First-principles data

tetragonal InMg2SrO (P4/mmm, tetragonal) by OFR2 -> N(E) within ~0.4 eV of E_F 0.345 states/eV per atom
orthorhombic CuBa2O3 (Immm, orthorhombic), La on the Ba site, site fraction 1/10 by r²SCAN (remark: doubtful: the average over energy may be far from the value at the Fermi level itself, and can even change the other way) -> N(E) within ~0.4 eV of E_F 0.159 states/eV per atom